{"formula": "VSbO4", "sg": "I41md", "xc": "r2SCAN", "constant-volume heat capacity (Cv, 50 K) [J/(mol K)]": 7.8, "constant-volume heat capacity (Cv, 100 K) [J/(mol K)]": 33.6, "constant-volume heat capacity (Cv, 200 K) [J/(mol K)]": 81.0, "constant-volume heat capacity (Cv, 298 K) [J/(mol K)]": 108.0, "constant-volume heat capacity (Cv, 600 K) [J/(mol K)]": 136.8, "constant-volume heat capacity (Cv, 1000 K) [J/(mol K)]": 144.6}
{"formula": "defect antifluorite CoLi6O4", "xc": "r²SCAN+U", "constant-volume heat capacity (Cv, 50 K) [J/(mol K)]": 11, "constant-volume heat capacity (Cv, 100 K) [J/(mol K)]": 52, "constant-volume heat capacity (Cv, 200 K) [J/(mol K)]": 144, "constant-volume heat capacity (Cv, 298 K) [J/(mol K)]": 198, "constant-volume heat capacity (Cv, 600 K) [J/(mol K)]": 251, "constant-volume heat capacity (Cv, 1000 K) [J/(mol K)]": 265}